DFT results

FeTeSe [Pmn2₁] was studied in PET-OMat-S (machine-learned potential), where its lowest optical phonon at the zone centre (negative if imaginary) equals 113.1 cm⁻¹.
Within PBEsol, Ir3Pt [P-6m2] is found to have a lowest optical phonon at the zone centre (negative if imaginary) of 64.06 cm⁻¹, a resistivity from phonons at 300 K (in the basal plane) of 15.99 μΩ cm, a resistivity from phonons at 300 K (along c) of 14.71 μΩ cm, an electron-phonon coupling constant λ of 0.705 and an electrons' mean free path at 300 K of 3.316 nm.
Within SevenNet-l3i5 (machine-learned potential), hexagonal trisodium antimonide [P6₃/mmc] (biaxially strained by +2.4% in the (112̄0) plane, cell otherwise fixed) is found to have a lowest optical phonon at the zone centre (negative if imaginary) of 38.12 cm⁻¹.
Within PBEsol, antifluorite dipotassium sulfide is found to have a lowest optical phonon at the zone centre (negative if imaginary) of 128.5 cm⁻¹, a mean lattice thermal conductivity at 300 K of 3.887 W/(m K) and a mean lattice thermal conductivity at 300 K with a single isotope of each element of 3.915 W/(m K).
Within r2SCAN, TiNbC [P3m1] is found to have a lowest optical phonon at the zone centre (negative if imaginary) of 169.5 cm⁻¹.
InI (indium monoiodide) [Cmcm] was studied in PET-OMAD-S (machine-learned potential), where its lowest optical phonon at the zone centre (negative if imaginary) equals 30.44 cm⁻¹.
Within MACE-MPA-0 (machine-learned potential), Ti5C2N3 [I4/mmm] is found to have a lowest optical phonon at the zone centre (negative if imaginary) of 153.2 cm⁻¹.
Within PBEsol, alpha-ThSi2-type LaSi2 [I41/amd] is found to have a lowest optical phonon at the zone centre (negative if imaginary) of 112.9 cm⁻¹.